## FeGeS in P2_1/c, No. 14
r²SCAN results
Pugh's ratio B/G: 1.20
vl: 6.85 km/s
transverse sound velocity: 4.30 km/s
average sound velocity: 4.74 km/s
Debye temperature (ΘD): 585 K
minimum lattice thermal conductivity κ_min: 1.5 W/(m·K)

## Ca3Ga2Ge4 in C2/m, No. 12
r²SCAN results
elastic stiffness constant C11: 76.0 GPa
elastic stiffness constant C12: 47.9 GPa
elastic stiffness constant C13: 28.7 GPa
elastic stiffness constant C22: 129 GPa
elastic stiffness constant C23: 21.3 GPa
elastic stiffness constant C33: 109 GPa

## GaAs in F-43m, B migration by the interstitial mechanism, zinc-blende, charge -1
r²SCAN results
migration barrier in all three dimensions: 0.90 eV

## CsAu(NH3) in C2/c, No. 15
HSE06+SOC results
S (undoped, τ ∝ 1/DOS, 600 K): 225 μV K⁻¹
S (undoped, τ ∝ 1/DOS, 900 K): 184 μV K⁻¹

## antifluorite dicalcium germanide, Ca-site Y (YCa)
HSE06 results
(0/+1) defect level above the top of the valence band: 1.01 eV
(0/+1) defect level below the bottom of the conduction band: 0.02 eV

## K3Sc2InO6 in C2/m, No. 12
r²SCAN results
electron effective mass mn* (density of states): 0.51 m_0
effective density of states at the conduction band edge at 300 K: 9.1e+18 cm^-3
energy offset of the second conduction band from the first: 1.05 eV
hole effective mass mh*: 3.9 m_0
hole density-of-states effective mass: 7.8 m_0
effective density of states in the valence band at 300 K: 5.5e+20 cm^-3

## LiBi2InO6 in R3, No. 146
r²SCAN results
energy above the hull (EAH): 69 meV/atom
crystal binding energy relative to isolated atoms: 3.95 eV atom⁻¹
density: 7.83 g/cm^3
formation energy with SOC: -1.297 eV atom⁻¹

## C2H4F2O6Pb2S2 in C2/c, No. 15
r2SCAN+rVV10 results
bulk modulus: 45.4 GPa

## Sc2YAl2N5 in R3m
PET-OMAD-S (machine-learned potential) results
compression modulus: 202 GPa

## ZrPd2Si2 in Cmc21
r²SCAN results
mean Bader charge on zirconium atoms: 1.64 e
mean Bader charge on palladium atoms: -0.87 e
mean Bader charge on silicon atoms: 0.05 e

## Sc2AlCrS6 in R3
r²SCAN results
rate of change of the band gap with pressure: 14.6 meV/GPa
calculated derivative of the band gap with respect to ln V: -1.35 eV
calculated hydrostatic deformation potential of the lowest direct gap (dE/d ln V): -0.73 eV
fractional change in magnetic moment per fractional change in volume: 0.37
bulk modulus: 92.1 GPa

## LiFe2Br6 in C2/c, No. 15
r2SCAN+U+rVV10 results
⟨V_Bader⟩(Li): 3.9 Å^3
⟨V_Bader⟩(Fe): 13.1 Å^3
⟨V_Bader⟩(Br): 40.1 Å^3